Simulation summary

We ran HSE06+D3(BJ) on Hf2Zr2S5Te3 in #6 and found that its unit cell volume is 290.9 Å³, its number of formula units Z is 1 and its volume per atom is 24.24 Å³.